Calculated properties

MACE-MPA-0 (machine-learned potential) gives GaInTe2 (P4/mmm) a cell volume of 114.0 Å³ and a number of formula units Z of 1.
GGA-PBEsol predicts that La2Ba2O2Se3 (C2/m) has a unit cell volume of 482.3 Å³ and a number of atoms in the cell of 18.
GGA-PBEsol gives NaBr (P42/mnm) a unit cell volume of 290.6 Å³, a number of atoms in the cell of 8 and a volume per atom of 36.33 Å³.
r²SCAN+SOC predicts that GaAgPt2 (P4/mmm) has a cell volume V (Z = 1) of 61.45 Å³.